DFT results

Calculations on Co₁₀Ta₅V in Immm with r2SCAN meta-GGA (remark: doubtful: it relaxed to a cell whose proportions differ from the given one's by over 8%; another spin order may be lower) yield a total magnetic moment of 9.09 μB/formula unit.

With r²SCAN+rVV10, we obtain for BeLiO₄Sb in Pnma a net magnetic moment of 0.00 μB per formula unit.

Calculations on Bi₄C₅Hf₇ in P3̄m1 with r2SCAN meta-GGA yield a net moment of 0.00 μB/formula unit.

Calculations on Cs₂INO₃ in Pnma with r2SCAN meta-GGA yield a total spin moment of 0.00 μB/formula unit.

With r²SCAN+rVV10, we obtain for C₈H₁₁ClCoN₃O₅P in C2/m a net magnetic moment per formula unit of 3.0 μB.

Calculations on AlBe₂F₇ in P4̄m2 with r2SCAN meta-GGA yield a total spin moment of 0.00 μB/formula unit.

Calculations on Au₂Mn in I4/mmm with WC yield a magnetic moment of 3.96 μB per formula unit.

Calculations on CuMnZn₆ in Fm3̄m with vdW-DF-C09 (remark: not the ground state) yield a magnetic moment of 2.13 μB per formula unit.

With r2SCAN meta-GGA, we obtain for Na2CuPd2O6 in C2/m a net moment of 0.00 μB/formula unit.

With r2SCAN meta-GGA, we obtain for HfMn₆Sn₆ in P6/mmm (remark: other calculations of this phase find no net moment) a magnetic moment of 14.04 μB/formula unit.

With revPBE, we obtain for Co₂Cu₃Ni in P3̄m1 (remark: another spin order may be lower) a total magnetic moment of 3.36 μB/formula unit.

With DFT-LDA, we obtain for CoCu in P6̄m2 a net magnetic moment of 1.48 μB/formula unit.

Calculations on MoN₆WY₂ in Pc with r2SCAN meta-GGA yield a total spin moment of 0.00 μB/formula unit.

Calculations on ClOTl₃ in P6₃/mmc with HSE06 hybrid DFT yield a total magnetic moment of 0.00 μB/formula unit.

Calculations on B₃Ca₂H₁₃ in Cm with r2SCAN meta-GGA yield a magnetic moment per formula unit of 0.00 μB.

Calculations on Ni₉SnV₂ in P4/mmm with r2SCAN meta-GGA yield a magnetic moment of 1.54 μB/formula unit.